Calculated properties

crystal, space group, system, method, result
CdAg2SiSe2S2, C2, "strontium replacing silver, at the defect's most favorable μ limit", r2SCAN with HSE06 band edges, defect formation energy at mid-gap 1.53 eV
Rh3Fe2, C2/m, -, DFT (r2SCAN), avg. Bader vol. (Fe) 10.6 Å^3; avg. Bader vol. (Rh) 15.2 Å^3